Q: What does SevenNet-0+D3(BJ) (machine-learned potential) give for tetragonal Ba2Sr2P2O [No. 139] (under biaxial strain of +1% in the (001) plane)?
A: The lowest Γ-point phonon frequency excluding acoustic modes (imaginary reported as negative) is 48.34 cm⁻¹.

Task: estimate the r²SCAN + SOC result for hexagonal Sr6GaN5 [No. 193] (remark: The undoped crystal's own electrons and holes change the coefficient by 10 μV/K or more up to 10¹⁹ per cm³ at 600 K and up to 10²⁰ at 900 K, and the second set's often at heavier doping and lower temperature too. Those values, of which some even have their sign reversed, hang on the gap, and on giving electrons and holes the same relaxation time. r2SCAN usually makes a gap too narrow. HSE06 gives these bands a gap of 1.17 eV).
Answer: undoped electrical conductivity over relaxation time at 300 K 7.6e-05 ×10¹⁸ per Ω m s, undoped electrical conductivity over relaxation time at 600 K 0.038 ×10¹⁸ per Ω m s and undoped electrical conductivity over relaxation time at 900 K 0.41 ×10¹⁸ per Ω m s

Q: What does r²SCAN give for tetragonal ScTa2Al4 [No. 139]?
A: The average volume per atom is 17.6 A^3/atom.

Q: What does r²SCAN give for trigonal Ba3Sr2Ca2In4 [No. 164]?
A: The barium 5p occupation number per atom is 6.0, the mean energy of the filled barium 5p states measured from the Fermi level is -14.23 eV, the indium 5s occupation number per atom is 1.7, the mean energy of the filled indium 5s states measured from the Fermi level is -5.07 eV, the indium 5p occupation number per atom is 3.3 and the mean energy of the filled indium 5p states measured from the Fermi level is -0.94 eV.

Task: estimate the r²SCAN+U result for monoclinic FeSnF4 [No. 15].
Answer: mean atomic spin moment of iron including its induced spin density 4 Bohr magnetons

Q: What does r²SCAN give for rhombohedral Hf5Al2C3 [No. 166]?
A: The DOS(EF) is 0.24 per eV per atom.

Q: What does r²SCAN+rVV10 give for tetragonal La2MgTe4 [No. 122]?
A: The slope of Eg versus pressure is -32.2 meV/GPa, the calculated hydrostatic deformation potential of the gap (dE_g/dlnV) is 1.37 eV, the calculated derivative of the smallest direct gap with respect to ln V is 1.37 eV and the B is 42.5 GPa.

Task: estimate the r²SCAN+U+rVV10 result for triclinic Fe7Sb10O18Br8 [No. 2].
Answer: average Bader charge of Fe 1.41 e, average Bader charge of Sb 1.93 e, average Bader charge of O -1.32 e and average Bader charge of Br -0.68 e

Q: What does HSE06 + SOC give for holes in monoclinic Ba(BrO3)2 [No. 15]?
A: The maximum S²σ/τ at 300 K is 13 ×10¹⁰ W/(m K² s), the maximum S²σ/τ at 600 K is 17 ×10¹⁰ W/(m K² s) and the maximum S²σ/τ at 900 K is 16 ×10¹⁰ W/(m K² s).

Q: What does HSE give for a neutral Pd vacancy defect (VPd) (site 2 of 3) in tetragonal Pd5Ag [No. 123] (calculated in a cell of 54 atoms)?
A: The density of states within about 0.4 eV of the Fermi energy is 0.975 states/eV per atom.

Q: What does HSE give for monoclinic Na2PuSbS4 [No. 10]?
A: The calculated smallest direct gap is 2.13 eV.

Q: What does r²SCAN+rVV10 give for hafnium oxide (001) (P4_2/nmc)/K2HgO2(001) (I4/mmm)?
A: The work of separation per unit area is 0.23 J/m2, the minimum distance across the interface d_min is 2.86 Å and the dipole potential step across the interface is 0.59 eV.